Simulation summary

Q: What does MACE-MPA-0 (machine-learned potential) give for NbOsP (F-43m, no. 216)?
A: The cell volume (12 atoms) is 208.1 Å³ and the volume per atom is 17.34 Å³.

Task: estimate the r2SCAN meta-GGA result for TaNb6Mo2 (C2/m, no. 12).
Answer: unit cell volume (18 atoms) 313.5 Å³

Q: What does WC give for TaRhCoZn (F-43m)?
A: The unit cell volume (16 atoms) is 218.2 Å³.

Task: estimate the HSE12 result for Ti5W4Al (P4/mmm, no. 123).
Answer: cell volume V 159.9 Å³ and number of atoms in the cell 10

Q: What does r2SCAN meta-GGA give for K3PH6 (Cmc21)?
A: The volume of the unit cell (Z = 4) is 747.2 Å³.

Task: estimate the r2SCAN+D3(BJ)-ATM result for Fr5CuO2Po (P4/mmm, no. 123).
Answer: unit-cell volume 361.5 Å³ and number of atoms in the cell 9

Task: estimate the LC-ωPBE result for α-chromia (remark: not the ground state).
Answer: volume of the unit cell (hexagonal axes, 30 atoms) 288.5 Å³

Task: estimate the WC result for NbAl (Cmmm, no. 65).
Answer: volume of the conventional unit cell 66.15 Å³ and number of formula units Z 2

Task: estimate the MEAM (force field) result for CrFe5Ni6 (C2/m, no. 12).
Answer: unit-cell volume 275.4 Å³, number of formula units Z 2 and volume per atom 11.47 Å³

Task: estimate the r2SCAN meta-GGA result for Zr2Ni2Cu (P4/mbm, no. 127).
Answer: volume of the conventional unit cell 156.5 Å³, number of formula units Z 2 and volume per atom 15.65 Å³

Task: estimate the r2SCAN+rVV10 result for MgSc2SiSe6 (P-1, no. 2).
Answer: unit cell volume 467.8 Å³ and number of formula units Z 2

Task: estimate the MACE-MPA-0 (machine-learned potential) result for Sr2Pt3Ge (R-3m, no. 166).
Answer: cell volume (hexagonal axes, 18 atoms) 367.5 Å³ and volume per atom 20.42 Å³

Task: estimate the r2SCAN meta-GGA result for Ta2SbAsO10 (P-4, no. 81).
Answer: unit cell volume 179.2 Å³ and number of formula units Z 1

Q: What does EAM (force field) give for tungsten (W) (Fm-3m, no. 225)?
A: The cell volume V (4 atoms) is 70.05 Å³ and the volume per atom is 17.51 Å³.

Task: estimate the r2SCAN+D4 result for LaAsTe (Pnma, no. 62).
Answer: unit cell volume (Z = 4) 342.8 Å³

Task: estimate the r2SCAN meta-GGA result for YMnCo4 (Cmmm, no. 65).
Answer: volume of the unit cell 175.4 Å³ and number of formula units Z 2